First-principles data

DFT (r2SCAN) run on HfO2 in Pca21, Al on Hf's site next to Ti on Hf's site finished: acceptor ionization energy (0/1−) = 0.34 eV, (1−/2−) charge transition level above the VBM = 3.57 eV, (2−/3−) charge transition level above the VBM = 4.47 eV
DFT (r2SCAN) run on B₂As in #12 finished: ρ = 4.07 g/cc, formation energy ΔEcp relative to the most competing phases = 11 meV atom⁻¹, cohesive energy (E_coh) = 5.24 eV atom⁻¹
DFT (r2SCAN) run on W₅Si₉P in #107 finished: E_f = -0.3 eV atom⁻¹
r²SCAN with HSE06 band edges run on SnZnCu₂Se₄ in #121, vacant Sn site, in the growth that favours it most finished: E_f(q = +2, EF = E_VBM) = 2.69 eV, E_f(q = +1, EF = E_VBM) = 2.80 eV, E_f(q = -1, EF = E_VBM) = 3.56 eV, E_f(q = -2, EF = E_VBM) = 3.85 eV, E_f(q = -3, EF = E_VBM) = 5.03 eV